Simulation summary

zinc aluminum selenide (No. 164) was studied in r²SCAN, where its conventional cell volume equals 312.1 Å³ and its number of formula units Z equals 2.
GaSnNO4 (Pc) was studied in r2SCAN+rVV10, where its conventional cell volume (Z = 10) equals 864.5 Å³.
Within LDA, Pb4CdS3Se2 (No. 107) is found to have a conventional cell volume (Z = 2) of 491.6 Å³.
Within r²SCAN, lead scandium niobate (No. 205) is found to have a conventional cell volume of 545.6 Å³ and a number of formula units Z of 4.
Within SCAN+rVV10, Hf2GaC (R-3m) is found to have a conventional cell volume (hexagonal axes) of 188.2 Å³ and a number of formula units Z of 3.
Te20O41 (No. 1) was studied in r²SCAN, where its conventional cell volume equals 972.9 Å³ and its number of atoms in the cell equals 61.
Cs2Li4BiSb (No. 25) was studied in r²SCAN, where its conventional cell volume equals 263.2 Å³ and its number of formula units Z equals 1.
Within PBEsol, VZrCN (No. 109) is found to have a conventional cell volume (Z = 4) of 168.7 Å³.
Within PET-OMat-S (machine-learned potential), CoPtNi5 (R3m) is found to have a conventional cell volume (hexagonal axes) of 246.3 Å³ and a number of formula units Z of 3.
Within r2SCAN+rVV10, rock-salt SnTe (Fm-3m) is found to have a conventional cell volume (Z = 4) of 253.4 Å³.
PbTaS2 (No. 194) was studied in r2SCAN+rVV10, where its conventional cell volume equals 172.8 Å³, its number of formula units Z equals 2 and its volume per atom equals 21.60 Å³.
CsVSe2 (No. 2) was studied in r²SCAN, where its conventional cell volume (Z = 2) equals 277.7 Å³.
Within r²SCAN, Cu3ZnW4O16 (No. 1) is found to have a conventional cell volume of 265.7 Å³ and a number of atoms in the cell of 24.
Within rev-vdW-DF2, hexagonal lanthanum oxysulfide is found to have a conventional cell volume (Z = 1) of 98.05 Å³.
Zr3O4S2 (No. 164) was studied in r²SCAN, where its conventional cell volume (9 atoms) equals 138.8 Å³ and its volume per atom equals 15.42 Å³.
SrInAlTe4 (No. 125) was studied in r²SCAN, where its conventional cell volume (14 atoms) equals 501.1 Å³.
Within r²SCAN, Cs3AgFeO4 (C2/c) is found to have a conventional cell volume of 786.2 Å³ and a number of formula units Z of 4.
RbMnSe2 (I-4m2) was studied in r²SCAN, where its conventional cell volume (Z = 2) equals 227.4 Å³.
YbMgBi2 (P4/nmm) was studied in r²SCAN, where its conventional cell volume (Z = 2) equals 232.4 Å³ and its volume per atom equals 29.05 Å³.
KCeBe2H8 (No. 166) was studied in r²SCAN, where its conventional cell volume (hexagonal axes, 36 atoms) equals 398.9 Å³.
V2SiO5 (No. 141) was studied in r2SCANh, where its conventional cell volume equals 355.5 Å³, its number of formula units Z equals 4 and its volume per atom equals 11.11 Å³.
Within r²SCAN, Sc2SbPO6 (No. 160) is found to have a conventional cell volume (hexagonal axes, Z = 3) of 438.7 Å³.
NbSb2O7F (No. 65) was studied in PBE, where its conventional cell volume (22 atoms) equals 274.1 Å³.
Within r²SCAN, Ca2BiF (P4/nmm) is found to have a conventional cell volume of 208.1 Å³ and a number of formula units Z of 2.
K3Sr2NpO6 (No. 12) was studied in r2SCAN+U, where its conventional cell volume equals 420.7 Å³, its number of atoms in the cell equals 24 and its volume per atom equals 17.53 Å³.
Within BEEF-vdW, NiCo4 (No. 87) is found to have a conventional cell volume of 109.9 Å³, a number of atoms in the cell of 10 and a volume per atom of 10.99 Å³.
RuAuSn4 (No. 123) was studied in r²SCAN, where its conventional cell volume (6 atoms) equals 136.8 Å³.
SiSSe (No. 156) was studied in r2SCAN+D3(BJ), where its conventional cell volume equals 59.39 Å³ and its number of atoms in the cell equals 3.
Within r²SCAN, Na2CaTa2Nb2O8 (P2/m) is found to have a conventional cell volume of 174.6 Å³ and a number of formula units Z of 1.
Nb3Mo4 (No. 12) was studied in PBE, where its conventional cell volume equals 233.3 Å³ and its number of atoms in the cell equals 14.
Within r²SCAN, ZrCrGe (No. 62) is found to have a conventional cell volume of 206.8 Å³ and a number of atoms in the cell of 12.
Hf3S5Se (Cm) was studied in rev-vdW-DF2, where its conventional cell volume (Z = 2) equals 404.9 Å³ and its volume per atom equals 22.50 Å³.